Computed values

According to HSE06 + spin-orbit coupling, electrons in the conduction band of Zn3MgF8 (space group Cm, #8) has a (PF/τ)_max (300 K) of 3.0 ×10¹⁰ W/(m K² s), a (PF/τ)_max (600 K) of 8.5 ×10¹⁰ W/(m K² s) and a (PF/τ)_max (900 K) of 15 ×10¹⁰ W/(m K² s).
At the HSE06 + spin-orbit coupling level, free holes in MoYB4 (space group Pbam, #55) shows a (PF/τ)_max (300 K) of 18 ×10¹⁰ W/(m K² s), a (PF/τ)_max (600 K) of 30 ×10¹⁰ W/(m K² s) and a (PF/τ)_max (900 K) of 42 ×10¹⁰ W/(m K² s).
At the r2SCAN + spin-orbit coupling level, electrons in CdGa4As4S (space group R3m) shows a max. power factor/τ (Seebeck magnitude ≥ 100 μV/K, T = 300 K) of 0.95 ×10¹⁰ W/(m K² s) and a max. power factor/τ (Seebeck magnitude ≥ 100 μV/K, T = 600 K) of 2.6 ×10¹⁰ W/(m K² s).
At the HSE06 + spin-orbit coupling level, free holes in chalcopyrite-ordered Ga2SbAs shows a (PF/τ)_max (300 K) of 5.1 ×10¹⁰ W/(m K² s), a (PF/τ)_max (600 K) of 19 ×10¹⁰ W/(m K² s) and a (PF/τ)_max (900 K) of 40 ×10¹⁰ W/(m K² s).
According to HSE06 + spin-orbit coupling, free holes in InBaAsO (space group Pmc2_1, #26) has a (PF/τ)_max (300 K) of 9.0 ×10¹⁰ W/(m K² s), a (PF/τ)_max (600 K) of 22 ×10¹⁰ W/(m K² s) and a (PF/τ)_max (900 K) of 35 ×10¹⁰ W/(m K² s).
At the r2SCAN + spin-orbit coupling level, electrons in ZrGeO4 (space group I41/amd) shows a max. power factor/τ (Seebeck magnitude ≥ 100 μV/K, T = 300 K) of 3.5 ×10¹⁰ W/(m K² s).
According to r2SCAN + spin-orbit coupling, electrons in the conduction band of hexagonal GaTe (space group P6_3/mmc, #194) (remark: The undoped crystal's own electrons and holes change the coefficient by 10 μV/K or more up to 10¹⁸ per cm³ at 600 K and up to 10¹⁹ at 900 K, and the second set's often at heavier doping and lower temperature too. Those values hang on the gap, and on giving electrons and holes the same relaxation time. r2SCAN usually makes a gap too narrow. HSE06 gives these bands a gap of 0.78 eV) has a (PF/τ)_max (300 K) of 7.0 ×10¹⁰ W/(m K² s), a (PF/τ)_max (600 K) of 20 ×10¹⁰ W/(m K² s) and a (PF/τ)_max (900 K) of 33 ×10¹⁰ W/(m K² s).
At the r2SCAN + spin-orbit coupling level, electrons in the conduction band of SrZnSe2O8 (space group R-3, #148) shows a (PF/τ)_max (300 K) of 2.8 ×10¹⁰ W/(m K² s), a (PF/τ)_max (600 K) of 7.7 ×10¹⁰ W/(m K² s) and a (PF/τ)_max (900 K) of 14 ×10¹⁰ W/(m K² s).
According to r2SCAN + spin-orbit coupling, electrons in the conduction band of PdRb2C2 (space group P-3m1, #164) has a (PF/τ)_max (300 K) of 11 ×10¹⁰ W/(m K² s), a (PF/τ)_max (600 K) of 28 ×10¹⁰ W/(m K² s) and a (PF/τ)_max (900 K) of 44 ×10¹⁰ W/(m K² s).
According to r2SCAN + spin-orbit coupling, holes in Ga2TeS4 (space group I4/m) has a (PF/τ)_max (300 K) of 9.0 ×10¹⁰ W/(m K² s), a (PF/τ)_max (600 K) of 23 ×10¹⁰ W/(m K² s) and a (PF/τ)_max (900 K) of 30 ×10¹⁰ W/(m K² s).
At the HSE06 + spin-orbit coupling level, holes in Cu2InGaO4 (space group P-3m1) shows a (PF/τ)_max (300 K) of 38 ×10¹⁰ W/(m K² s), a (PF/τ)_max (600 K) of 73 ×10¹⁰ W/(m K² s) and a (PF/τ)_max (900 K) of 94 ×10¹⁰ W/(m K² s).
At the r2SCAN + spin-orbit coupling level, electrons in the conduction band of LiNbO3-type ZnPbO3 (space group R3c, #161) (remark: The undoped crystal's own electrons and holes change the coefficient by 10 μV/K or more up to 10¹⁸ per cm³ at 300 K, up to 10¹⁹ at 600 K and up to 10¹⁹ at 900 K, and the second set's often at heavier doping and lower temperature too. Those values hang on the gap, and on giving electrons and holes the same relaxation time. r2SCAN usually makes a gap too narrow. HSE06 gives these bands a gap of 1.19 eV) shows a (PF/τ)_max (300 K) of 1.7 ×10¹⁰ W/(m K² s), a (PF/τ)_max (600 K) of 4.4 ×10¹⁰ W/(m K² s) and a (PF/τ)_max (900 K) of 7.5 ×10¹⁰ W/(m K² s).
At the r2SCAN + spin-orbit coupling level, electrons in the conduction band of MoZnN2 (space group P6_3mc, #186) (remark: The undoped crystal's own electrons and holes change the coefficient by 10 μV/K or more up to 10¹⁹ per cm³ at 300 K, up to 10²⁰ at 600 K and up to 10²⁰ at 900 K, and the second set's often at heavier doping and lower temperature too. Those values hang on the gap, and on giving electrons and holes the same relaxation time. r2SCAN usually makes a gap too narrow. HSE06 gives these bands a gap of 0.53 eV) shows a (PF/τ)_max (300 K) of 17 ×10¹⁰ W/(m K² s), a (PF/τ)_max (600 K) of 52 ×10¹⁰ W/(m K² s) and a (PF/τ)_max (900 K) of 91 ×10¹⁰ W/(m K² s).
At the r2SCAN + spin-orbit coupling level, electrons in Li2SrTa2O7 (space group I4/mmm) shows a (PF/τ)_max (300 K) of 7.2 ×10¹⁰ W/(m K² s), a (PF/τ)_max (600 K) of 20 ×10¹⁰ W/(m K² s) and a (PF/τ)_max (900 K) of 33 ×10¹⁰ W/(m K² s).
At the HSE06 + spin-orbit coupling level, holes in GeSi3O8 (space group P3221) (remark: The holes are so heavy that they may hop rather than move in bands, which the calculation assumes) shows a (PF/τ)_max (600 K) of 12 ×10¹⁰ W/(m K² s) and a (PF/τ)_max (900 K) of 12 ×10¹⁰ W/(m K² s).
At the r2SCAN + spin-orbit coupling level, electrons in the conduction band of SnTl2O3 (space group Pnma, #62) shows a (PF/τ)_max (300 K) of 20 ×10¹⁰ W/(m K² s), a (PF/τ)_max (600 K) of 44 ×10¹⁰ W/(m K² s) and a (PF/τ)_max (900 K) of 69 ×10¹⁰ W/(m K² s).
According to HSE06 + spin-orbit coupling, electrons in the conduction band of NbCu3Se2S2 (space group Cmm2, #35) has a (PF/τ)_max (300 K) of 14 ×10¹⁰ W/(m K² s), a (PF/τ)_max (600 K) of 33 ×10¹⁰ W/(m K² s) and a (PF/τ)_max (900 K) of 44 ×10¹⁰ W/(m K² s).
According to HSE06, electrons in the conduction band of Dy2O2S (space group P-3m1, #164) has a (PF/τ)_max (300 K) of 6.6 ×10¹⁰ W/(m K² s), a (PF/τ)_max (600 K) of 22 ×10¹⁰ W/(m K² s) and a (PF/τ)_max (900 K) of 42 ×10¹⁰ W/(m K² s).
At the HSE06 + spin-orbit coupling level, free holes in K2CdCr2O8·2H2O (space group P-1, #2) shows a (PF/τ)_max (300 K) of 5.6 ×10¹⁰ W/(m K² s), a (PF/τ)_max (600 K) of 8.6 ×10¹⁰ W/(m K² s) and a (PF/τ)_max (900 K) of 9.4 ×10¹⁰ W/(m K² s).
At the r2SCAN + spin-orbit coupling level, electrons in the conduction band of HfSc2Ag2S6 (space group P-31m, #162) (remark: The undoped crystal's own electrons and holes change the coefficient by 10 μV/K or more up to 10¹⁸ per cm³ at 900 K, and the second set's often at heavier doping and lower temperature too. Those values hang on the gap, and on giving electrons and holes the same relaxation time. r2SCAN usually makes a gap too narrow. HSE06 gives these bands a gap of 1.82 eV) shows a (PF/τ)_max (300 K) of 13 ×10¹⁰ W/(m K² s), a (PF/τ)_max (600 K) of 34 ×10¹⁰ W/(m K² s) and a (PF/τ)_max (900 K) of 56 ×10¹⁰ W/(m K² s).
At the HSE06 + spin-orbit coupling level, holes in CuPt-ordered GaAlAs2 (space group R3m) shows a (PF/τ)_max (300 K) of 8.5 ×10¹⁰ W/(m K² s), a (PF/τ)_max (600 K) of 31 ×10¹⁰ W/(m K² s) and a (PF/τ)_max (900 K) of 61 ×10¹⁰ W/(m K² s).
According to r2SCAN + spin-orbit coupling, electrons in the conduction band of PdRb2I2Br4 (space group I4/mmm, #139) (remark: The undoped crystal's own electrons and holes change the coefficient by 10 μV/K or more up to 10¹⁹ per cm³ at 600 K and up to 10¹⁹ at 900 K, and the second set's often at heavier doping and lower temperature too. Those values hang on the gap, and on giving electrons and holes the same relaxation time. r2SCAN usually makes a gap too narrow. HSE06 gives these bands a gap of 0.85 eV) has a (PF/τ)_max (300 K) of 13 ×10¹⁰ W/(m K² s), a (PF/τ)_max (600 K) of 37 ×10¹⁰ W/(m K² s) and a (PF/τ)_max (900 K) of 59 ×10¹⁰ W/(m K² s).
According to HSE06 + spin-orbit coupling, holes in GeSb2Se4 (space group R3m) has a (PF/τ)_max (300 K) of 5.5 ×10¹⁰ W/(m K² s), a (PF/τ)_max (600 K) of 16 ×10¹⁰ W/(m K² s) and a (PF/τ)_max (900 K) of 26 ×10¹⁰ W/(m K² s).
According to HSE06 + spin-orbit coupling, electrons in MgZn2P2 (space group P-3m1) has a (PF/τ)_max (300 K) of 16 ×10¹⁰ W/(m K² s), a (PF/τ)_max (600 K) of 52 ×10¹⁰ W/(m K² s) and a (PF/τ)_max (900 K) of 96 ×10¹⁰ W/(m K² s).
According to r2SCAN + spin-orbit coupling, electrons in NiSi3P4 (space group I-42m) (remark: The undoped crystal's own electrons and holes change the coefficient by 10 μV/K or more up to 10¹⁹ per cm³ at 600 K and up to 10²⁰ at 900 K, and the second set's often at heavier doping and lower temperature too. Those values hang on the gap, and on giving electrons and holes the same relaxation time. r2SCAN usually makes a gap too narrow. HSE06 gives these bands a gap of 0.90 eV) has a max. power factor/τ (Seebeck magnitude ≥ 100 μV/K, T = 300 K) of 14 ×10¹⁰ W/(m K² s).
According to r2SCAN + spin-orbit coupling, electrons in the conduction band of ZnBi2O4 (space group C2/m, #12) has a max. power factor/τ (Seebeck magnitude ≥ 100 μV/K, T = 900 K) of 27 ×10¹⁰ W/(m K² s).
According to HSE06 + spin-orbit coupling, free holes in SnPbTe2 (space group R3m, #160) has a (PF/τ)_max (300 K) of 9.3 ×10¹⁰ W/(m K² s) and a (PF/τ)_max (900 K) of 41 ×10¹⁰ W/(m K² s).
According to r2SCAN + spin-orbit coupling, free holes in ZnMg2Se2S (space group Cmc2_1, #36) has a (PF/τ)_max (300 K) of 6.8 ×10¹⁰ W/(m K² s), a (PF/τ)_max (600 K) of 20 ×10¹⁰ W/(m K² s) and a (PF/τ)_max (900 K) of 33 ×10¹⁰ W/(m K² s).
At the r2SCAN + spin-orbit coupling level, free holes in orthorhombic Zr3N4 shows a max. power factor/τ (Seebeck magnitude ≥ 100 μV/K, T = 300 K) of 3.9 ×10¹⁰ W/(m K² s).
At the HSE06 + spin-orbit coupling level, free holes in GaInAg2Te4 (space group I-42m, #121) shows a (PF/τ)_max (300 K) of 4.8 ×10¹⁰ W/(m K² s), a (PF/τ)_max (600 K) of 18 ×10¹⁰ W/(m K² s) and a (PF/τ)_max (900 K) of 37 ×10¹⁰ W/(m K² s).
At the HSE06 + spin-orbit coupling level, holes in Cu2SnTe3 (space group Imm2) shows a (PF/τ)_max (300 K) of 4.4 ×10¹⁰ W/(m K² s), a (PF/τ)_max (600 K) of 15 ×10¹⁰ W/(m K² s) and a (PF/τ)_max (900 K) of 30 ×10¹⁰ W/(m K² s).
According to HSE06 + spin-orbit coupling, free holes in GaCuOS (space group P2_1/c, #14) has a (PF/τ)_max (300 K) of 23 ×10¹⁰ W/(m K² s), a (PF/τ)_max (600 K) of 46 ×10¹⁰ W/(m K² s) and a (PF/τ)_max (900 K) of 62 ×10¹⁰ W/(m K² s).